With r2SCAN, we obtain for PPdPtSr [Imm2] a wavelength of the reflectance dip of 570 nm and a reflectance at the dip minimum of 40 %.
Calculations on Zr5Pb3Sb [P63/mcm] with r2SCAN yield a wavelength of the reflectance dip of 560 nm and a reflectance at the dip minimum of 43 %.
Calculations on Ag2AlCaS4 [I-42m] with r2SCAN yield a wavelength of the reflectance dip of 740 nm and a reflectance at the dip minimum of 13 %.
With r2SCAN, we obtain for AgAl2Y3 [P4/mmm] a wavelength of the reflectance dip of 440 nm and a reflectance at the dip minimum of 54 %.
Calculations on ordered SrPdGa0.5Al0.5 [Ibam] with r2SCAN yield a wavelength of the reflectance dip of 400 nm and a reflectance at the dip minimum of 45 %.
With r2SCAN, we obtain for RhScY [Pnma] a wavelength of the reflectance dip of 520 nm and a reflectance at the dip minimum of 45 %.
Calculations on Pd6InO8 [Fm-3m] with r2SCAN yield a wavelength of the reflectance dip of 480 nm and a reflectance at the dip minimum of 29 %.
With r2SCAN, we obtain for CrTa2W [P4/mmm] a wavelength of the reflectance dip of 580 nm and a reflectance at the dip minimum of 50 %.
Calculations on CrPt6Ta [P4/mmm] with r2SCAN yield a wavelength of the reflectance dip of 550 nm and a reflectance at the dip minimum of 56 %.
With r2SCAN, we obtain for AgLaMgZn [F-43m] a wavelength of the reflectance dip of 510 nm and a reflectance at the dip minimum of 49 %.
With r2SCAN, we obtain for SrMgPd2Ga4 [R-3m] a wavelength of the reflectance dip of 470 nm and a reflectance at the dip minimum of 40 %.
With r2SCAN, we obtain for Mo7Ti [R-3m] a wavelength of the reflectance dip of 400 nm and a reflectance at the dip minimum of 55 %.
Calculations on Ti2ZnGa [Fm-3m] with r2SCAN yield a wavelength of the reflectance dip of 420 nm and a reflectance at the dip minimum of 44 %.
Calculations on CuLa2Pt4Sn3 [P-4m2] with r2SCAN yield a wavelength of the reflectance dip of 400 nm and a reflectance at the dip minimum of 34 %.
Calculations on S2Sc3Se [Immm] with r2SCAN yield a wavelength of the reflectance dip of 420 nm and a reflectance at the dip minimum of 3 %.
Calculations on Al3C4Y5 [P4/mbm] with r2SCAN yield a wavelength of the reflectance dip of 400 nm and a reflectance at the dip minimum of 35 %.
Calculations on AsPtS4 [C2/m] with r2SCAN+rVV10 yield a wavelength of the reflectance dip of 650 nm and a reflectance at the dip minimum of 30 %.
Calculations on Au2Ba3Sn4 [C2/m] with r2SCAN yield a wavelength of the reflectance dip of 470 nm and a reflectance at the dip minimum of 38 %.
With r2SCAN, we obtain for Ba2RhIn [Amm2] a wavelength of the reflectance dip of 540 nm and a reflectance at the dip minimum of 49 %.
Calculations on La4RhAl12 [Im-3m] with r2SCAN yield a wavelength of the reflectance dip of 480 nm and a reflectance at the dip minimum of 57 %.
Calculations on Au3Sr4Zn [Pmm2] with r2SCAN yield a wavelength of the reflectance dip of 400 nm and a reflectance at the dip minimum of 33 %.
Calculations on Al3Cu2Ru [P4/mmm] with r2SCAN yield a wavelength of the reflectance dip of 510 nm and a reflectance at the dip minimum of 44 %.
Calculations on BiLa5Sb4 [R-3m] with r2SCAN+rVV10 yield a wavelength of the reflectance dip of 660 nm and a reflectance at the dip minimum of 35 %.
With r2SCAN, we obtain for V4WRu3 [Pmmm] a wavelength of the reflectance dip of 550 nm and a reflectance at the dip minimum of 61 %.